With r²SCAN+rVV10, we obtain for the Zn(0001)/Y3GaO6(110) interface (remark: this method failed a lab check: work of separation) a work of separation W_sep of 0.76 J/m^2.

Calculations on BaPd4Ag8 [I4/mmm, #139] with r2SCAN yield a cell volume per atom of 18.7 Å3/atom.

With r2SCAN, we obtain for Co3VSe2S2 [Cmm2, #35] a principal component of the electric field gradient at the vanadium site of -1.64 ×10²¹ V/m², an EFG asymmetry (V) of 0.74, a V quadrupolar coupling magnitude of 2.06 MHz, a V NQR frequency ν_NQR (highest line) of 0.416 MHz, a principal component of the electric field gradient at the selenium site of -7.15 ×10²¹ V/m² and an EFG asymmetry (Se) of 0.40.

With r2SCAN, we obtain for YbTaRu2 [P4/mmm, #123] an absorption cross section per unit volume of a small sphere in water from 400 to 700 nm of 11 μm²/μm³ and an absorption cross section per unit volume of a small sphere in water from 700 to 1350 nm of 4.7 μm²/μm³.

Calculations on TeSe2 [C2] (at 600 K) with r²SCAN+rVV10 yield a phonon thermal conductivity along the a axis of 0.54 W/(m K), a κ_L along b of 0.76 W/(m K) and a c-axis phonon thermal conductivity k_ph of 1.8 W/(m K).

With r2SCAN, we obtain for Zr3GaC [Cmcm, #63] a resistivity ρ at 300 K of 41.0 uOhm cm.

With r²SCAN+rVV10, we obtain for Mg2GeO4 [Fd-3m, #227] a lattice thermal conductivity along the a axis at room temperature from the Boltzmann transport equation with r2SCAN of 37.02 W/(m K), a lattice thermal cond. κ_latt ∥ b (T = 300 K, r2SCAN, Boltzmann eq.) of 37.02 W/(m K), a phonon thermal conductivity along the c axis at room temperature from r2SCAN Boltzmann transport calculations of 37.02 W/(m K), a MFP below which phonons contribute 50% of κ_lat at room temperature (r²SCAN, BTE) of 125.7 nm, an isotropic average of the lattice thermal conductivity tensor at room temperature without isotopic disorder (phonon Boltzmann equation, r2SCAN meta-GGA) of 38.78 W/(m K) and a four-phonon (4ph) share of scattering among the phonons responsible for heat transport at room temperature from the Peierls–Boltzmann equation in r2SCAN of 2.4 %.

With r2SCAN, we obtain for ZrGe [Cmcm] a L* value of 76, a CIE 1976 a* coordinate of 0.00, a colour coordinate b* of 4 and a chroma (C*_ab) of 4.